Br4 Cl2 Mg1 Sn2 [C2/m, monoclinic] was studied in r2SCAN+rVV10, where its theoretical density equals 3.97 g cm⁻³, its energy above the convex hull of competing phases equals 87 meV/atom and its atomization energy per atom equals 3.13 eV/atom.

When BaFI (P4/nmm) is measured, a = 4.66, c = 7.95 Å (E0_1 type). When BaFI (P4/nmm) is measured, the density is 5.45 g/cm³ (Eu-doped). Within PBEsol, matlockite-type BaFI is found to have a theoretical density of 5.598 g cm⁻³, a mean distance to the closest neighbouring atom of 2.969 Å, an a-axis lattice constant of 4.613 Å, a unit-cell parameter c of 7.897 Å and a ⟨dNN⟩ (I site, 9-fold coordination) of 3.602 Å.

Within r2SCAN, Ge5 Mg4 Pt5 Zn1 [Pnma, orthorhombic] is found to have a theoretical density of 9.81 g cm⁻³, an energy above the convex hull of competing phases of 59 meV/atom, an atomization energy per atom of 4.29 eV/atom and a density of states at the Fermi energy of 0.28 per eV per atom.

Within PBEsol, C2 Nb1 Zr1 [P4/mmm, tetragonal] is found to have a theoretical density of 7.323 g cm⁻³, a mean distance to the closest neighbouring atom of 2.270 Å, an average bond length from Zr to its 6 closest atoms of 2.277 Å and an average bond length from Nb to its 6 closest atoms of 2.277 Å.

Experiment gives ZrO2 (monoclinic, P21/c) a cohesive energy of 7.63 eV per atom (atomization enthalpy at 298 K, thermochemical cycle). Experiment gives ZrO2 (phase not stated) a density of 6.1 g/cm³ (ceramic, hot isostatically pressed). Within PBE, cotunnite-type ZrO2 [Pnma] is found to have a theoretical density of 6.62 g cm⁻³, an energy above the convex hull of competing phases of 115 meV/atom and an atomization energy per atom of 7.45 eV/atom.

Within r2SCAN+rVV10, YCoTe [F-43m] is found to have a theoretical density of 7.52 g cm⁻³, an energy above the convex hull of competing phases of 323 meV/atom and an atomization energy per atom of 4.68 eV/atom.

As5 Li3 Mn6 [Imm2, orthorhombic] was studied in r2SCAN, where its theoretical density equals 4.43 g cm⁻³, its atomization energy per atom equals 3.31 eV/atom and its density of states at the Fermi energy equals 0.19 per eV per atom.

Cl2 I3 P1 [Pmmn, orthorhombic] was studied in r2SCAN+D4, where its theoretical density equals 3.50 g cm⁻³ and its energy above the convex hull of competing phases equals 10 meV/atom.

AuBe2 [Fd-3m] was studied in r2SCAN, where its theoretical density equals 10.86 g cm⁻³, its energy above the convex hull of competing phases equals 9 meV/atom, its atomization energy per atom equals 3.79 eV/atom and its density of states at the Fermi energy equals 0.12 per eV per atom.

Within r2SCAN+rVV10, Cu3 Nb1 Se4 [I4̄2m, tetragonal] is found to have a theoretical density of 5.80 g cm⁻³, an energy above the convex hull of competing phases of 150 meV/atom and an atomization energy per atom of 4.18 eV/atom.

Within r2SCAN, Al1 Sc1 Si1 [I4/mmm, tetragonal] is found to have a theoretical density of 3.22 g cm⁻³, an energy above the convex hull of competing phases of 29 meV/atom, an atomization energy per atom of 4.69 eV/atom and a density of states at the Fermi energy of 0.41 per eV per atom.

Within r2SCAN, Zr5AlSn3 [P63/mcm] is found to have a theoretical density of 7.19 g cm⁻³, an energy above the convex hull of competing phases of -23 meV/atom, an atomization energy per atom of 5.30 eV/atom and a density of states at the Fermi energy of 0.64 per eV per atom.

Cd2 Hg1 I6 [I4̄2m, tetragonal] was studied in PBE, where its theoretical density equals 3.64 g cm⁻³, its energy above the convex hull of competing phases equals 3 meV/atom and its atomization energy per atom equals 1.58 eV/atom.

Within r2SCAN, VMo2B4 [Immm] is found to have a theoretical density of 7.35 g cm⁻³, an energy above the convex hull of competing phases of 24 meV/atom, an atomization energy per atom of 6.42 eV/atom and a density of states at the Fermi energy of 0.37 per eV per atom.

Within r2SCAN, La1 Mn2 Ni3 [P6/mmm, hexagonal] is found to have a theoretical density of 7.51 g cm⁻³, an energy above the convex hull of competing phases of 40 meV/atom, an atomization energy per atom of 4.29 eV/atom and a density of states at the Fermi energy of 0.50 per eV per atom.

Cr2TeO6 [P42/mnm] was studied in r2SCAN, where its theoretical density equals 5.81 g cm⁻³, its energy above the convex hull of competing phases equals -77 meV/atom and its atomization energy per atom equals 4.81 eV/atom.

Within r2SCAN, Ni11 P4 [P1, triclinic] is found to have a theoretical density of 7.65 g cm⁻³, an energy above the convex hull of competing phases of 52 meV/atom, an atomization energy per atom of 4.72 eV/atom and a density of states at the Fermi energy of 0.55 per eV per atom.

Within r2SCAN+U, CuNi4O8 [Cm] is found to have a theoretical density of 5.72 g cm⁻³.

Within r2SCAN, Au2 Sc1 [I4/mmm, tetragonal] is found to have a theoretical density of 13.27 g cm⁻³, an atomization energy per atom of 4.50 eV/atom and a density of states at the Fermi energy of 0.34 per eV per atom.

Experimentally, Pt2 Si1 (I4/mmm) has a density of 15.196 g/cm³ (α, ZrH2 type, at 34 at.% Si, X-ray density). Within PBEsol, Pt2 Si1 [I4/mmm, tetragonal] is found to have a theoretical density of 15.14 g cm⁻³ and a density of states at the Fermi energy of 0.25 per eV per atom.

F6 Hf1 V1 [Fm3̄m, cubic] was studied in r2SCAN+U, where its theoretical density equals 4.22 g cm⁻³ and its energy above the convex hull of competing phases equals -1 meV/atom.

As1 Na1 S1 Se1 [Cc, monoclinic] was studied in r2SCAN, where its theoretical density equals 3.45 g cm⁻³, its energy above the convex hull of competing phases equals -13 meV/atom and its atomization energy per atom equals 3.05 eV/atom.

Within r2SCAN, Ac7 Cs4 Na3 O14 [P3m1, trigonal] is found to have a theoretical density of 6.68 g cm⁻³, an energy above the convex hull of competing phases of 40 meV/atom and an atomization energy per atom of 5.24 eV/atom.

Within r2SCAN, Co3 H1 Pt1 [Pm3̄m, cubic] is found to have a theoretical density of 12.45 g cm⁻³, an energy above the convex hull of competing phases of 98 meV/atom, an atomization energy per atom of 4.43 eV/atom and a density of states at the Fermi energy of 0.67 per eV per atom.